K2CrF8 (C2/m)
functional: r2SCAN shifted to the HSE06 gap
direct absorption edge (α = 10 μm⁻¹): 4.32 eV
α at 589 nm (direct transitions only): 0.00 per μm
maximum theoretical PV efficiency for a 0.5-micrometer-thick absorber (direct absorption only): 7.6 %

(NH4)2NaInF6 (Fm-3m)
functional: r2SCAN shifted to the HSE06 gap
direct absorption edge (α = 10 μm⁻¹): 8.22 eV
α at 589 nm (direct transitions only): 0.00 per μm
maximum theoretical PV efficiency for a 0.5-micrometer-thick absorber (direct absorption only): 0.0 %